crystal; symmetry; functional; wavelength at the reflectance minimum [nm]; R at the reflectance dip [%]
SrPdBi; Pnma; r²SCAN+rVV10; 660; 29